Calculated properties

r2SCAN+rVV10 predicts that Cmce Ga (100) on a F4̄3m InAs (111)A substrate, fit 2 (remark: this method failed a lab check: work of separation) has a work of separation of 1.10 J/m^2.
r2SCAN+U gives Ruddlesden–Popper Ca₃Mn₂O₇ (Cmc2₁) a per cent change in a-axis length for a unit-cell volume change of 1 per cent of 0.26, an axial strain ε_b (%) at a volume strain of 1% of 0.35 and a Δc/c_0 in percent at a ΔV/V_0 of 1% of 0.39.
r2SCAN meta-GGA gives Ca3LaCr2Ti2O12 (P1) a G of 107 GPa and a tensile modulus of 271 GPa.
r2SCAN+rVV10 predicts that a (101)-oriented surface of Ga₄Sb₂SeSn (I4̄2m) has a surface energy per unit area of 0.72 J/m^2.